Simulation summary

MACE-MPA-0 (machine-learned potential) predicts that yttrium dicarbide [Fmmm] has a volume of the conventional unit cell (12 atoms) of 167.6 Å³ and a volume per atom of 13.97 Å³.
MACE-MPA-0 (machine-learned potential) gives intermetallic ZrAu$_2$Al [P6$_3$/mmc] a volume of the conventional unit cell of 149.3 Å³ and a number of formula units Z of 2.